{"compound": "rhombohedral ScCuTe2", "space_group": "R3m", "system": "holes", "method": "HSE06 + spin-orbit coupling", "S (600 K, doping 1e+18 cm⁻³) [μV K⁻¹]": 231, "S (600 K, doping 1e+19 cm⁻³) [μV K⁻¹]": 274, "S (600 K, doping 1e+20 cm⁻³) [μV K⁻¹]": 115}
{"compound": "triclinic Sr2As6O11", "space_group": "P1", "system": "electron transport", "method": "r2SCAN + spin-orbit coupling", "S (600 K, doping 1e+18 cm⁻³) [μV K⁻¹]": -708, "S (600 K, doping 1e+19 cm⁻³) [μV K⁻¹]": -510, "S (600 K, doping 1e+20 cm⁻³) [μV K⁻¹]": -311, "S (600 K, doping 1e+21 cm⁻³) [μV K⁻¹]": -115}
{"compound": "iridarsenite (IrAs2)", "system": "holes", "method": "r2SCAN + spin-orbit coupling", "remark": "The undoped crystal's own electrons and holes change the coefficient by 10 μV/K or more up to 10¹⁸ per cm³ at 900 K, and the second set's often at heavier doping and lower temperature too. Those values hang on the gap, and on giving electrons and holes the same relaxation time. r2SCAN usually makes a gap too narrow. HSE06 gives these bands a gap of 1.28 eV", "S (600 K, doping 1e+18 cm⁻³) [μV K⁻¹]": 659, "S (600 K, doping 1e+19 cm⁻³) [μV K⁻¹]": 463, "S (600 K, doping 1e+20 cm⁻³) [μV K⁻¹]": 278, "S (600 K, doping 1e+21 cm⁻³) [μV K⁻¹]": 128}
{"compound": "triclinic CaNa2P2O7", "space_group": "P-1", "system": "holes", "method": "HSE06 + spin-orbit coupling", "remark": "The holes are so heavy that they may hop rather than move in bands, which the calculation assumes", "S (600 K, doping 1e+18 cm⁻³) [μV K⁻¹]": 861, "S (600 K, doping 1e+19 cm⁻³) [μV K⁻¹]": 663, "S (600 K, doping 1e+20 cm⁻³) [μV K⁻¹]": 464, "S (600 K, doping 1e+21 cm⁻³) [μV K⁻¹]": 264}